formula  space group  system  functional  remark  highest phonon frequency at q = 0 for the cell used in the calculation [cm⁻¹]
β-V2N  P-31m  -  PET-OMat-S (machine-learned potential)  -  679.6
AgAsO₂  P2₁/m  -  GGA-PBEsol  -  667.6
Ag₂Cu₃  C2/m  -  PET-OMat-S (machine-learned potential)  -  233.7
NaBiS₂  R3̄m  -  r²SCAN  -  257.5
AgF₃  R3̄c  on the lattice of CuF3  r²SCAN  -  560.2
MgCu2SiS2Te2  C2  -  r²SCAN  -  462.3
K2AgRhF6  Fm-3m  -  r2SCAN+D3(BJ)  -  533.4
HgSb2SeSCl2  Cm  -  PET-OMat-S (machine-learned potential)  doubtful: it relaxed to a cell whose proportions differ from the given one's by over 8%  298.5
SiSe₂  I4̄2d  -  GGA-PBEsol  -  442.9
TiMo₃  Immm  -  PET-MAD-S 1.6 (machine-learned potential)  -  271.0
In₂SiGeO₇  P2₁  -  HSE  -  1149